DFT results

PdCu2 (P-3m1) by r2SCAN meta-GGA => calculated band gap 0.00 eV
InNi4Sb (No. 12), at the lattice parameters of Ni4AgSb by r2SCAN meta-GGA => lowest optical phonon at the zone centre (negative if imaginary) 51.31 cm⁻¹
MnZnBaF6 (11-20) surface (No. 149), F-terminated, with F and F beneath by r2SCAN+U => tensile surface stress averaged over directions 0.4 N/m
MnAl2Ge (P63/mmc) by DFT (PBEsol) => lattice constant a 4.072 Å, lattice constant c 7.928 Å, density 5.295 g/cm³, mean distance to the nearest neighbour 2.467 Å, mean distance from Ge to its 3 nearest neighbours 2.351 Å
BaRhSn4 (Cmcm) by r2SCAN meta-GGA => field gradient Vzz (Ba) 2.79 ×10²¹ V/m², field gradient's asymmetry (Ba) 0.85, quadrupole coupling size (Ba) 15.9 MHz, highest NQR line (Ba) 8.85 MHz, field gradient Vzz (Rh) 2.47 ×10²¹ V/m², field gradient's asymmetry (Rh) 0.28
MnIO2 (No. 166) by r2SCAN+U => wavelength (dip in reflectance) 410 nm, reflectance (dip in reflectance) 18 %
CaSe2 (No. 63) by r2SCAN meta-GGA (remark: doubtful: the k-mesh, or the interpolation on it, may be too coarse) => mean distance to the nearest neighbour 2.670 Å, mean distance from the Se site to its first shell of neighbours 2.498 Å
Mg2SeS (No. 166), point defect Li(Mg), growth conditions giving the lowest defect formation energy by r2SCAN with HSE06 band edges (remark: further charges may be stable) => formation energy with Fermi level at valence band top (charge 0) 0.84 eV, formation energy with Fermi level at valence band top (charge -1) 1.07 eV